formula	space group	case	theory	result
K2 Pu2 S6 Sn1	C2/m	-	r²SCAN+rVV10	electron effective mass along b 0.26 m_0; electron effective mass along the a axis 0.35 m_0; m_e* (⊥ ab) 7.6 m_0
Sc2Rh5CuB2	P4/mbm	-	r2SCAN	DOS at the Fermi level 0.50 per eV per atom
L10 CoPt	P4/mmm	(001) plane strained biaxially by +4.5%, remaining dimensions unchanged	LDA	orbital magnetic moment of the most magnetic element 0.111 μB; E_strained − E_unstrained 85.55 meV/atom; half-trace of the in-plane stress tensor (compression negative) 21.29 GPa
Br8 Ce1 Co2 Cs1	R-3	-	r²SCAN+U+rVV10	spontaneous magnetization 0.21 T